Calculations on Li2USn3Se6 in C2/m with r2SCAN+rVV10 yield a mean Bader charge (Li) of 0.91 e, a mean Bader charge (U) of 1.91 e, a mean Bader charge (Sn) of 0.97 e and a mean Bader charge (Se) of -1.11 e. Calculations on Na4U3HfN8 in R-3m, no. 166 with r2SCAN yield a mean Bader charge (Na) of 0.84 e, a mean Bader charge (U) of 2.40 e, a mean Bader charge (Hf) of 2.39 e and a mean Bader charge (N) of -1.62 e. With r2SCAN+U, we obtain for MgNi2O4 in Cm a mean Bader charge (Mg) of 1.75 e, a mean Bader charge (Ni) of 1.45 e and a mean Bader charge (O) of -1.16 e. Calculations on SrZn2Br6 in C2/c, no. 15 with r2SCAN+rVV10 yield a mean Bader charge (Sr) of 1.60 e, a mean Bader charge (Zn) of 1.04 e and a mean Bader charge (Br) of -0.61 e. With r2SCAN, we obtain for La4Ge2Bi in I-42d, no. 122 a mean Bader charge (La) of 1.36 e, a mean Bader charge (Ge) of -1.90 e and a mean Bader charge (Bi) of -1.62 e. With r2SCAN, we obtain for MgRuRhSi in F-43m, no. 216 a mean Bader charge (Mg) of 1.61 e, a mean Bader charge (Ru) of -0.97 e, a mean Bader charge (Rh) of -1.08 e and a mean Bader charge (Si) of 0.44 e. Calculations on SnSeCl in P-1, no. 2 with r2SCAN+rVV10 yield a mean Bader charge (Sn) of 1.30 e, a mean Bader charge (Se) of -0.66 e and a mean Bader charge (Cl) of -0.63 e. With r2SCAN, we obtain for Zr2Rh3Cu4 in C2/m a mean Bader charge (Zr) of 1.64 e, a mean Bader charge (Rh) of -0.82 e and a mean Bader charge (Cu) of -0.21 e. With r2SCAN+U, we obtain for InCrF4 in C2/c, no. 15 a mean Bader charge (In) of 0.94 e, a mean Bader charge (Cr) of 2.08 e and a mean Bader charge (F) of -0.75 e. With r2SCAN, we obtain for Ag7Al in P4/mmm, no. 123 a mean Bader charge (Ag) of -0.15 e and a mean Bader charge (Al) of 1.02 e. Calculations on Sc3Mg2Pt3 in P6_3/mcm, no. 193 with r2SCAN yield a mean Bader charge (Sc) of 1.60 e, a mean Bader charge (Mg) of 1.55 e and a mean Bader charge (Pt) of -2.63 e. With r2SCAN, we obtain for CuGeSbO5 in C2/c, no. 15 a mean Bader charge (Cu) of 0.80 e, a mean Bader charge (Ge) of 2.48 e, a mean Bader charge (Sb) of 3.09 e and a mean Bader charge (O) of -1.28 e.